trigonal LiRhSe$_{2}$ in P$\bar{3}$m1, trigonal / PBEsol / unit-cell volume (4 atoms) 69.90 Å³
orthorhombic CaMgAu$_{2}$Sn in F222, orthorhombic / PET-MAD-S 1.6 (machine-learned potential) / unit cell volume 456.8 Å³ / number of atoms in the cell 20 / volume per atom 22.84 Å³
rhombohedral ordered In$_{0.25}$Ga$_{0.75}$Se in R3m, rhombohedral / HSE06+D3 / cell volume (hexagonal axes, 24 atoms) 632.4 Å³
monoclinic SrIn$_{3}$Bi$_{2}$ in C2/m, monoclinic / r²SCAN+rVV10 / unit cell volume 758.2 Å³ / number of formula units Z 4 / volume per atom 31.59 Å³
monoclinic SrCaMn$_{2}$O$_{6}$ in P2$_{1}$/m, monoclinic / r²SCAN+U / unit cell volume 213.2 Å³ / number of formula units Z 2
tetragonal lanthanum orthovanadate in I4$_{1}$/amd, tetragonal / PET-MAD-S 1.6+D3(BJ) (machine-learned potential) / unit cell volume 360.7 Å³ / number of formula units Z 4
trigonal Al$_{3}$NiRu in P3m1, trigonal / PET-OMat-S (machine-learned potential) / volume of the conventional unit cell (5 atoms) 74.12 Å³
cubic strontium difluoride / PBEsol+D3(BJ) / unit cell volume (12 atoms) 188.1 Å³
monoclinic CdHgSeS in Cc, monoclinic / HISS / conventional cell volume 430.1 Å³ / number of formula units Z 4 / volume per atom 26.88 Å³
monoclinic LaFeZn$_{11}$ in C2/m, monoclinic / r2SCAN / cell volume (Z = 2) 405.3 Å³
rhombohedral YAl$_{3}$(BO$_{3}$)$_{3}$(OH)$_{3}$ in R3, rhombohedral / r²SCAN+rVV10 / unit cell volume (hexagonal axes, Z = 3) 543.8 Å³ / volume per atom 8.240 Å³
tetragonal Cs$_{4}$SnSiP$_{4}$ in P$\bar{4}$2m, tetragonal / r²SCAN+rVV10 / cell volume V 346.6 Å³ / number of formula units Z 1 / volume per atom 34.66 Å³